DFT results

## Co3Ni (Pm-3m)
r2SCAN results
unit cell volume: 42.80 Å³
number of atoms in the cell: 4

## MnTiN2 (Pna2_1)
r2SCAN results
unit-cell volume (16 atoms): 195.5 Å³

## Mg3GeTe4 (I-42m)
TM results
cell volume V: 545.7 Å³
number of formula units Z: 2

## Bi2RuTiO6 (R-3)
PBEsol results
volume of the unit cell (hexagonal axes, 30 atoms): 355.3 Å³

## Zn4Te3Se (Amm2)
PET-OMAD-S (machine-learned potential) results
unit cell volume (16 atoms): 447.7 Å³

## Cu3AgIn4Te8 (Cm)
r2SCAN results
unit cell volume: 1004 Å³
number of formula units Z: 2

## La5Y3O12 (I2_12_12_1)
HSE06 results
volume of the conventional unit cell: 1355 Å³
number of atoms in the cell: 80
volume per atom: 16.94 Å³

## Cs4SrCa3Br12 (Im-3m)
r2SCAN+rVV10 results
volume of the unit cell (40 atoms): 1497 Å³

## Au5Cd4 (I4/mmm)
PBEsol results
cell volume: 327.0 Å³
number of formula units Z: 2

## MnP-type IrSi (Pnma)
PBEsol results
cell volume V: 112.3 Å³
number of formula units Z: 4

## TaAl (P-6m2)
EAM (force field) results
remark: doubtful: it relaxed to a cell whose proportions differ from the given one's by over 8%
unit cell volume: 35.13 Å³
number of formula units Z: 1

## ScAl3O6 (Cm)
LDA results
cell volume (20 atoms): 186.9 Å³
volume per atom: 9.345 Å³

## HP-bismuth oxide (P31c)
PBE results
unit cell volume (20 atoms): 337.4 Å³
volume per atom: 16.87 Å³

## pyrochlore lanthanum hafnate (Fd-3m)
PBE results
unit cell volume: 1271 Å³
number of atoms in the cell: 88

## Ba2Al3Si (P-6m2)
HISS+SOC results
unit-cell volume (6 atoms): 176.5 Å³

## Zr2InAl (I4/mmm)
PBEsol results
unit cell volume: 160.3 Å³
number of atoms in the cell: 8

## TiSi2Se6 (P-31m)
PBEsol results
unit cell volume (Z = 1): 181.3 Å³
volume per atom: 20.14 Å³

## Hf4C3N (Pm-3m)
MS2 results
unit-cell volume: 96.29 Å³
number of atoms in the cell: 8

## CdRhF6 (P-31c)
MACE-MPA-0 (machine-learned potential) results
unit cell volume (Z = 2): 237.6 Å³
volume per atom: 14.85 Å³

## Sr2TiNbO6 (P4/mmm)
PW91 results
unit cell volume: 130.0 Å³
number of atoms in the cell: 10

## lanthanum gadolinium oxide (P3m1)
MACE-MPA-0 (machine-learned potential) results
unit cell volume: 77.58 Å³
number of atoms in the cell: 5

## InAl2As3 (I-4m2)
TPSS results
cell volume V: 300.5 Å³
number of formula units Z: 2

## NiSe (Cmcm)
r2SCAN results
cell volume: 129.8 Å³
number of atoms in the cell: 8

## TiAu2 (I4/mmm)
MACE-MPA-0 (machine-learned potential) results
volume of the unit cell: 103.3 Å³
number of formula units Z: 2
volume per atom: 17.22 Å³

## ZrTiN2 (P4/mmm)
PET-MAD-S 1.6 (machine-learned potential) results
unit cell volume: 43.98 Å³
number of formula units Z: 1

## Co2NbSi2 (I4/mmm)
HSE06 results
volume of the conventional unit cell (10 atoms): 123.8 Å³

## Ruddlesden–Popper Sr3Ti2O7
r2SCAN results
conventional cell volume (24 atoms): 309.6 Å³

## Hg3Zn2S3Se2 (Cm)
r2SCAN results
unit cell volume (20 atoms): 490.4 Å³

## Zr3Ti2Ge3 (P6_3/mcm)
r2SCAN results
conventional cell volume: 290.2 Å³
number of formula units Z: 2

## Ni8CuAu2 (C2/m)
EAM (force field) results
volume of the unit cell (22 atoms): 264.2 Å³

## Sr2PdZn (R3m)
LDA results
unit-cell volume (hexagonal axes, Z = 3): 361.6 Å³

## CdHgS2 (R3m)
PBEsol results
cell volume (hexagonal axes): 300.3 Å³
number of formula units Z: 3
volume per atom: 25.03 Å³